Simulation summary

Compound  Symmetry  Theory  Calculated electronic band gap [eV]
Ag5Bi2O6  P-31m  HSE06  0.00
AgHgInSe3  C222_1  HSE06  1.32